Computed values

MoLaN₂ (P4/mmm, no. 123)
functional: HISS
conventional cell volume: 56.41 Å³
number of formula units Z: 1

Pb₅SSe₂Te₂ (R3m, no. 160)
functional: r2SCAN
cell volume V (hexagonal axes): 927.3 Å³
number of formula units Z: 3
volume per atom: 30.91 Å³

CdMnS2 (R3m)
functional: PBE
remark: not the ground state
unit cell volume (hexagonal axes): 288.7 Å³
number of formula units Z: 3

Cu₆Pt₃Ge (Cmmm, no. 65)
functional: r2SCAN+rVV10
cell volume (20 atoms): 257.6 Å³

orthorhombic MgGeN2 (Pna21)
functional: LAK
unit cell volume (Z = 4): 192.4 Å³

Ga₂SiTe (I4̄2d, no. 122)
functional: MS-PBEl
cell volume: 416.8 Å³
number of formula units Z: 4
volume per atom: 26.05 Å³

BiNbO4 (Cmmm)
functional: PBEsol
cell volume: 168.4 Å³
number of atoms in the cell: 12

ordered Ba₀.₂₅Sr₀.₇₅O (Pm3̄m, no. 221)
functional: r2SCAN+rVV10
unit-cell volume: 144.8 Å³
number of atoms in the cell: 8

Al₃InAs₄ (Cm, no. 8)
functional: r2SCAN
unit cell volume: 386.3 Å³
number of formula units Z: 2

TiIn₃Cl₂F₄ (P4/mmm, no. 123)
functional: r2SCAN+U
cell volume: 213.7 Å³
number of formula units Z: 1

aluminum diboride (P6/mmm, no. 191)
functional: LDA
unit cell volume: 24.73 Å³
number of atoms in the cell: 3

Ag₂GeTeS₂ (Imm2, no. 44)
functional: r2SCAN
unit cell volume (12 atoms): 303.4 Å³

AlPt₂MgCa (I4̄m2, no. 119)
functional: PBEsol
cell volume V: 192.2 Å³
number of atoms in the cell: 10
volume per atom: 19.22 Å³

coesite (silicon dioxide)
functional: PBEsol
cell volume V: 562.4 Å³
number of formula units Z: 16

hexagonal tungsten carbide
functional: r2SCAN
unit cell volume: 20.83 Å³
number of atoms in the cell: 2

SnCa₂Ba (Cmcm, no. 63)
functional: PBEsol
volume of the unit cell (Z = 4): 610.9 Å³